compound, space group, system, functional, average O 1s binding energy in the initial-state approximation [eV], largest initial-state O 1s core-level shift between any two sites [eV]
Ba6Fe4Ga2Si3O21, #3, element: O, "r2SCAN, initial state alone", 528.33, 3.77